With DFT-r2SCAN, we obtain for 4H-CdBr2 a powder SHG coefficient of 0.68 pm/V, a largest second-harmonic generation d coefficient for all-parallel polarisations of 0.82 pm/V and a Miller δ of 0.029 pm/V.
Calculations on MnCuCo4Sn2 in P4/mmm (-0.75% biaxial strain in the (001) plane) with DFT-r2SCAN (remark: doubtful: it relaxed to a cell whose proportions differ from the given one's by over 8%) yield an average volume per atom of 13.2 Å^3/atom.
With PBEsol+DMFT at 600 K with a fixed double counting, we obtain for NiPd5 in P-3m1 (double counting: fixed, bands: pbesol, kelvin: 600) a magnetic-ion character at the poorer band edge in DMFT, set to 0 if gapless or if a wide band determines the gap of 0.00 %.
With r2SCAN+rVV10, we obtain for C40 TaGe2(10-10) grown on tetragonal AlGaAs2(100) [zincblende (110)] a minimum atom–atom distance between film and substrate of 2.44 Å and an interfacial dipole shift of -0.49 eV.
With DFT (LDA), we obtain for MgCd3Zn2O6 in R3 a computed largest spacing between adjacent energy levels near the Fermi level of 0.214 eV and a computed HOMO-LUMO energy gap ΔE_HL of 0.214 eV.
With DFT-r2SCAN, we obtain for La2RhPt4Sn3 in P-4m2 a formation energy from the elements of -0.84 eV atom⁻¹.
With PET-OMat-S (machine-learned potential), we obtain for NbAlN2 in I41/amd a formation energy from the elements of -0.96 eV atom⁻¹.
Calculations on LiAc2InS5 in Cmc21 with DFT-r2SCAN yield an electric field gradient V_zz at Li of -0.069 ×10²¹ V/m², a quadrupole asymmetry parameter for lithium of 0.66, a Li quadrupolar coupling magnitude of 0.067 MHz, a position of the highest-frequency peak in the lithium NQR spectrum of 0.036 MHz, an electric field gradient V_zz at In of 2.78 ×10²¹ V/m² and a quadrupole asymmetry parameter for indium of 0.48.
Calculations on W4RuRhAg2 in P4/mmm (1 + 1 superlattice) with DFT-r2SCAN yield an average volume per atom of 15.4 Å^3/atom.
Measurements on ZnO (P63mc) find a shear modulus of 45.5 GPa (298 K, isotropic average from single-crystal elastic constants) and a Young's modulus of 127 GPa. Calculations on wurtzite ZnO with DFT-r2SCAN yield a G of 42 GPa and a Young's modulus (Y) of 115 GPa.
Calculations on AgAuF4 in Pmmm (1 + 1 superlattice) with PBEsol+D3 (remark: doubtful: it includes the strain energy of another functional's geometry) yield a formation energy from the elements of -0.84 eV atom⁻¹.
Calculations on CuHTe in P-1 with r2SCAN+rVV10 yield a computed VBM–CBM gap of 0.00 eV.